Calculated properties

formula; symmetry; system; method; lowest zone-centre optic mode frequency (negative when imaginary) [cm⁻¹]; average high-frequency dielectric constant; static refractive index n(0) averaged over directions
Cs2MgI2Cl2; I4/mmm; -2.25% uniaxial strain along [100], other dimensions held; GGA-PBEsol; 34.87; 3.338; 1.827